DFT-r2SCAN predicts that the nitrogen-chlorine pair (Nᵢ–Cl_C) in 4H-SiC has a (-/0) CTL above the VBM of 2.54 eV.